Computed values

HSE06 run on Ba2ZrF8 in Pnma finished: calculated smallest valence-to-conduction band separation at the same k-point = 8.47 eV, calculated fundamental gap including spin–orbit effects = 8.45 eV